Computed values

At the MS1 level, TiVO4 [P21/m] shows a largest spin moment on one atom of 0.987 μB.
According to r2SCAN+rVV10, SnKCs$_{2}$Sb$_{2}$ [Ibam, #72] has a volume of 42.6 Å³/atom.
At the hybrid DFT (HSE06) level, PtNiCoTa [F-43m, #216] shows a density of states within about 0.2 eV of the Fermi level of 0.445 states/eV per atom and a mean Fermi velocity of 3.763 10⁵ m/s.
At the DFT (r2SCAN) level, SrSi$_{6}$N$_{8}$ [Imm2, #44] shows a static dielectric constant of 12.8.